MnSnO3 (space group R3c) by r2SCAN+U => unit-cell volume (hexagonal axes) 354.6 Å³, number of formula units Z 6
NaCl-type barium selenide by PBEsol => conventional cell volume 281.0 Å³, number of atoms in the cell 8
Ba2BiO2(AsO4) (space group #36) by r²SCAN => unit cell volume 756.4 Å³, number of formula units Z 4
Sr2AuIn (space group #38) by HSE06 => cell volume V (Z = 2) 266.4 Å³, volume per atom 33.30 Å³
YInN2 (space group P4/nmm) by PET-MAD-S 1.6+D3(BJ) (machine-learned potential) => unit cell volume 108.3 Å³, number of atoms in the cell 8, volume per atom 13.53 Å³
Ag3CrF7 (space group #65) by r2SCAN+U => cell volume 307.1 Å³, number of formula units Z 2, volume per atom 13.96 Å³
CaLa2Ni2 (space group #65) by PET-OMat-S (machine-learned potential) => unit-cell volume (10 atoms) 266.6 Å³
PbSnTeSe (space group #11) by PBEsol => conventional cell volume (8 atoms) 237.4 Å³
Sr2Mg(BO3)2 (space group #12) by r²SCAN => unit cell volume 248.8 Å³, number of atoms in the cell 22, volume per atom 11.31 Å³
FeAl (space group Pm-3m) by PET-OMat-S (machine-learned potential) => unit cell volume 23.77 Å³, number of atoms in the cell 2, volume per atom 11.88 Å³
RbPdAsS4 (space group I4/mcm) by r2SCAN+rVV10 => cell volume V 811.4 Å³, number of formula units Z 4
RbCuSe (space group #194) by LDA => volume of the unit cell (Z = 2) 144.2 Å³
spinel ZnFe2O4 (space group Fd-3m) by HSE06 => volume of the unit cell (56 atoms) 602.0 Å³, volume per atom 10.75 Å³
AuAg4Sb (space group #10) by HSE06 => unit-cell volume (6 atoms) 112.8 Å³
W2MoC2Si (space group #38) by MACE-MPA-0 (machine-learned potential) => unit cell volume 147.0 Å³, number of formula units Z 2, volume per atom 12.25 Å³
HCrO2 (space group #63) by PET-OMat-S (machine-learned potential) => cell volume 141.3 Å³, number of formula units Z 4, volume per atom 8.830 Å³
Cs2TlIrCl6 (space group #225) by PBEsol => conventional cell volume (40 atoms) 1179 Å³
Zr5Pt3 (space group P-4m2) by PBEsol => cell volume V 148.7 Å³, number of atoms in the cell 8
RhAlF6 (space group #148) by r²SCAN => volume of the unit cell (hexagonal axes, 24 atoms) 266.7 Å³
Ti4Al2CN (space group #164) by PBEsol => unit-cell volume (Z = 1) 105.9 Å³, volume per atom 13.24 Å³
Rh4Zn3Sb (space group #139) by r2SCAN+D3(BJ) => volume of the unit cell (16 atoms) 222.2 Å³, volume per atom 13.88 Å³
C3H3BrN2S3 (space group P21/m) by rVV10 => unit-cell volume 383.5 Å³, number of atoms in the cell 24
PtNi3Ge2 (space group #156) by PBEsol => unit cell volume (12 atoms) 151.9 Å³
rock-salt LiCl (space group Fm-3m) by r2SCAN+rVV10 => cell volume V (8 atoms) 131.1 Å³
As2Se3 (arsenic triselenide) (space group #12) by r2SCAN+D3(BJ) => unit cell volume 479.6 Å³, number of formula units Z 4
TiVO4 (space group #65) by SevenNet-0 (machine-learned potential) => volume of the unit cell (12 atoms) 126.2 Å³, volume per atom 10.51 Å³
NiIrSb2 (space group #58) by r2SCAN+rVV10 => volume of the unit cell 145.8 Å³, number of formula units Z 2
CaC2-type potassium superoxide by LAK => cell volume (Z = 2) 97.86 Å³
ZnAl2SnP4 (space group #121) by r²SCAN => conventional cell volume 344.3 Å³, number of formula units Z 2, volume per atom 21.52 Å³
Na5Li5Sb2 (space group P-3m1) by r²SCAN => unit cell volume 300.8 Å³, number of atoms in the cell 12, volume per atom 25.07 Å³
Ca4Hf3GeO12 (space group #2) by r²SCAN => volume of the conventional unit cell (20 atoms) 242.6 Å³
CsC8Bi3 (space group #11) by r2SCAN+rVV10 => unit cell volume (24 atoms) 512.9 Å³